{"formula": "C15H17N3O4", "sg": "P-1, no. 2", "xc": "r2SCAN+rVV10", "hole eff. mass (a direction) [m0]": 3.7, "mh* (6° from b*) [m0]": 27}
{"formula": "Eu2Ta2O7Cl2", "sg": "C2/m, no. 12", "xc": "r2SCAN meta-GGA", "mh* at 11° from [10−1] [m0]": 2.2, "effective hole mass along a direction tilted 30° from the normal to the a–b plane [m0]": 6.9, "hole effective mass along the b axis [m0]": 8.2}
{"formula": "KRuH2Br8", "sg": "C2/m, no. 12", "xc": "r2SCAN+rVV10", "hole effective mass along the b axis [m0]": 0.49, "hole eff. mass (a direction) [m0]": 2.2}
{"formula": "C28H26N4O8", "sg": "P-1", "xc": "r2SCAN+rVV10", "mh* at 21° from [110] [m0]": 11, "mh* at 24° from [1−10] [m0]": 28, "mh* at 10° from [101] [m0]": 48}
{"formula": "Ca4BiAsI2", "sg": "P2/m, no. 10", "xc": "r2SCAN+rVV10", "hole effective mass along the b axis [m0]": 0.26, "effective hole mass along a direction tilted 7° from the normal to the a–b plane [m0]": 3.2, "valence-band hole effective mass at an angle of 7° to a [m0]": 5.6}
{"formula": "CsKZnCl4", "sg": "P21/m, no. 11", "xc": "r2SCAN+rVV10", "hole effective mass along the b axis [m0]": 0.56, "valence-band hole effective mass at an angle of 11° to a [m0]": 6.2, "effective hole mass along a direction tilted 11° from the normal to the a–b plane [m0]": 11}
{"formula": "MnRhGeO6", "sg": "P42nm, no. 102", "xc": "r2SCAN+U", "mh* (ab plane) [m0]": 2.5, "effective hole mass along the crystallographic c axis [m0]": 7.0}
{"formula": "HgRuCl6", "sg": "C2/m, no. 12", "xc": "r2SCAN+rVV10", "m*h (∥ [101]) [m0]": 0.57, "hole effective mass along the b axis [m0]": 31}
{"formula": "Rb3CeHo3Se8", "sg": "R-3m", "xc": "r2SCAN+rVV10", "mh* (ab plane) [m0]": 0.73, "effective hole mass along the crystallographic c axis [m0]": 11}
{"formula": "rhombohedral cesium lead trifluoride", "xc": "r2SCAN meta-GGA", "mh* (ab plane) [m0]": 0.71, "effective hole mass along the crystallographic c axis [m0]": 0.74}
{"formula": "Ho(SeO3)F", "sg": "P21/c, no. 14", "xc": "r2SCAN meta-GGA", "effective hole mass along a direction tilted 10° from the normal to the a–b plane [m0]": 1.6, "hole effective mass along the b axis [m0]": 7.5, "valence-band hole effective mass at an angle of 10° to a [m0]": 9.0}
{"formula": "KNa2AlO3", "sg": "Pnma", "xc": "r2SCAN meta-GGA", "hole effective mass along the b axis [m0]": 4.5, "hole eff. mass (a direction) [m0]": 4.8, "effective hole mass along the crystallographic c axis [m0]": 12}
{"formula": "WSF4", "sg": "Pca21, no. 29", "xc": "r2SCAN+U+rVV10", "hole effective mass along the b axis [m0]": 9.7, "effective hole mass along the crystallographic c axis [m0]": 25, "hole eff. mass (a direction) [m0]": 27}
{"formula": "stillwellite-type barium borophosphate", "xc": "r2SCAN meta-GGA", "mh* (ab plane) [m0]": 5.4, "effective hole mass along the crystallographic c axis [m0]": 0.98}
{"formula": "Sr2Fe2As2N", "sg": "C2/m, no. 12", "xc": "r2SCAN meta-GGA", "hole effective mass at 4° from the normal to the bc plane [m0]": 0.89, "mh* (4° from c) [m0]": 3.1, "hole effective mass along the b axis [m0]": 3.5}
{"formula": "CsUO2(SeO3)Cl", "sg": "P21/c", "xc": "r2SCAN meta-GGA", "hole eff. mass (a direction) [m0]": 2.6, "hole effective mass along the b axis [m0]": 13, "out-of-plane hole effective mass (⊥ ab) [m0]": 18}
{"formula": "C4H13NO6P2Zn", "sg": "P-1", "xc": "r2SCAN+rVV10", "hole eff. mass (a direction) [m0]": 1.7}
{"formula": "Li8AmO6", "sg": "R-3, no. 148", "xc": "r2SCAN meta-GGA", "mh* (ab plane) [m0]": 13, "effective hole mass along the crystallographic c axis [m0]": 1.3}
{"formula": "Li2FePuO6", "sg": "R3, no. 146", "xc": "r2SCAN+U", "mh* (ab plane) [m0]": 4.6, "effective hole mass along the crystallographic c axis [m0]": 2.3}
{"formula": "CaTe2", "sg": "I4/mcm", "xc": "r2SCAN+rVV10", "mh* (ab plane) [m0]": 0.24, "effective hole mass along the crystallographic c axis [m0]": 1.3}